Computed values

We ran r²SCAN+U on Co4BaRa3O12 (space group Cm) and found that its unit cell volume (Z = 2) is 532.0 Å³. When InTe (space group R-3m) is calculated with r2SCAN, the unit cell volume (hexagonal axes, Z = 6) is 451.1 Å³ and the volume per atom is 37.59 Å³. We ran LDA on Hf2SrBaO6 (space group P4/mmm) and found that its conventional cell volume (10 atoms) is 136.7 Å³. We ran optB88-vdW on anatase IrO2 (space group I41/amd) and found that its volume of the unit cell is 147.5 Å³, its number of atoms in the cell is 12 and its volume per atom is 12.29 Å³.